DFT results

| Compound | Symmetry | Method | Volume [Å³/atom] |
|---|---|---|---|
| orthorhombic CdZn2Te3 | #44 | HSEsol | 30 |
| Heusler Pd2HfIn | - | r²SCAN | 18 |